Computed values

r²SCAN predicts that Nb2Ni4Zn3 (#164) has a volume per atom of 13.0 Å³/atom.
PBEsol+D3(BJ) gives Cs4HgP2 (#166) a volume per atom of 39.7 Å³/atom.